Simulation summary

Ti<sub>4</sub>Mo<sub>2</sub>Al<sub>3</sub> (space group C2/m) / r²SCAN / absorptive part of the interband relative permittivity at 0.5 eV 60 / absorptive part of the interband relative permittivity at 0.75 eV 49 / absorptive part of the interband relative permittivity at 1 eV 39 / absorptive part of the interband relative permittivity at 1.25 eV 34 / absorptive part of the interband relative permittivity at 1.5 eV 30 / absorptive part of the interband relative permittivity at 2 eV 26